DFT results

Compound & Symmetry & Functional & Result \\
\hline
Ti4N3O & Cmmm & HSE12s & unit cell volume 149.5 Å³; number of atoms in the cell 16 \\
SrBaH$_3$Cl & C2/m & GGA-PBEsol & unit cell volume (24 atoms) 429.4 Å³ \\